First-principles data

Within r2SCAN+rVV10, monoclinic H6 N2 Rb1 Se1 in C2/c is found to have a field gradient Vzz (Rb) of -3.22 ×10²¹ V/m², a field gradient's asymmetry (Rb) of 0.45, a quadrupole coupling size (Rb) of 10.4 MHz, a highest NQR line (Rb) of 5.38 MHz, a field gradient Vzz (N) of -7.51 ×10²¹ V/m² and a field gradient's asymmetry (N) of 0.14. A neutral Se vacancy in Sc6P3Se2S in C2/m (Se-rich) was studied in r2SCAN, where its defect formation energy equals 4.18 eV.